Computed values

With r2SCAN+rVV10, we obtain for Rb$_2$CuAuBr$_6$ in I4/mmm, tetragonal a ΔE$_{hull}$ of 0.0 meV/atom, an E$_{coh}$ per atom of 2.87 eV per atom, a density of 5.01 g/cm3 and a formation energy per atom including spin-orbit coupling of -1.019 eV per atom.
With r2SCAN+rVV10, we obtain for LiTl2AsBr6 in R-3 a ΔE$_{hull}$ of 31 meV/atom, an E$_{coh}$ per atom of 2.72 eV per atom, a density of 5.58 g/cm3 and a formation energy per atom including spin-orbit coupling of -0.856 eV per atom.
With r2SCAN+rVV10, we obtain for K$_2$SiCl$_6$ in Fm$\bar{3}$m, cubic a ΔE$_{hull}$ of 24 meV/atom, an E$_{coh}$ per atom of 3.44 eV per atom and a density of 2.44 g/cm3.
With r2SCAN+U, we obtain for Li$_2$Cu$_2$O(SO$_4$)$_2$ in P4$_2$/m, tetragonal a ΔE$_{hull}$ of 2 meV/atom and a density of 3.30 g/cm3.
Calculations on Tl$_2$CuCdCl$_6$ in I4/m, tetragonal with r2SCAN+rVV10 yield a ΔE$_{hull}$ of 29 meV/atom, an E$_{coh}$ per atom of 2.96 eV per atom, a density of 5.33 g/cm3 and a formation energy per atom including spin-orbit coupling of -1.115 eV per atom.
With r2SCAN+rVV10, we obtain for GaC3H7S2 in P-1 a ΔE$_{hull}$ of 113 meV/atom, an E$_{coh}$ per atom of 3.96 eV per atom and a density of 2.04 g/cm3.
Calculations on Ba$_3$BP$_3$O$_{12}$ in Ibca, orthorhombic with r²SCAN yield a ΔE$_{hull}$ of 3 meV/atom, an E$_{coh}$ per atom of 5.94 eV per atom and a density of 4.15 g/cm3. As measured, it has a density of 4.17 g/cm³ (orthorhombic, calculated from X-ray cell).
Calculations on KUO$_3$I in P2$_1$/m, monoclinic with r²SCAN yield a ΔE$_{hull}$ of 0.0 meV/atom, an E$_{coh}$ per atom of 5.42 eV per atom, a density of 5.45 g/cm3 and a formation energy per atom including spin-orbit coupling of -2.761 eV per atom.
Calculations on C14H10N2O2 in P-1 with r2SCAN+rVV10 yield a ΔE$_{hull}$ of 248 meV/atom, an E$_{coh}$ per atom of 5.32 eV per atom and a density of 1.48 g/cm3.
Calculations on CaInCr$_2$O$_8$ in I$\bar{4}$m2, tetragonal with r2SCAN+U yield a ΔE$_{hull}$ of 101 meV/atom and a density of 4.14 g/cm3.
With r2SCAN+rVV10, we obtain for Tl5InI6 in C2/m a ΔE$_{hull}$ of 27 meV/atom, an E$_{coh}$ per atom of 2.59 eV per atom, a density of 6.28 g/cm3 and a formation energy per atom including spin-orbit coupling of -0.591 eV per atom.
Calculations on Al(OH)$_2$Cl·2H$_2$O in C2/c, monoclinic with r2SCAN+rVV10 yield a ΔE$_{hull}$ of 8 meV/atom, an E$_{coh}$ per atom of 4.08 eV per atom and a density of 1.81 g/cm3.
With r2SCAN+rVV10, we obtain for Tl$_4$Y$_3$BiS$_8$ in R$\bar{3}$m, rhombohedral a ΔE$_{hull}$ of 0.0 meV/atom, an E$_{coh}$ per atom of 4.53 eV per atom, a density of 6.18 g/cm3 and a formation energy per atom including spin-orbit coupling of -1.366 eV per atom.
Calculations on CaPdF6 in R-3m with r²SCAN yield a ΔE$_{hull}$ of 48 meV/atom, an E$_{coh}$ per atom of 3.91 eV per atom and a density of 4.43 g/cm3. In experiments on CaPdF6 (LiSbF6 type, R-3), the density is 3.8 g/cm³ (direct density measurement).
Calculations on LiCaCu$_2$Cl$_6$ in P$\bar{1}$, triclinic with r2SCAN+U yield a ΔE$_{hull}$ of 47 meV/atom and a density of 2.81 g/cm3.
With r²SCAN, we obtain for scheelite-type LiScF$_4$ a ΔE$_{hull}$ of 0.0 meV/atom, an E$_{coh}$ per atom of 5.42 eV per atom and a density of 3.42 g/cm3.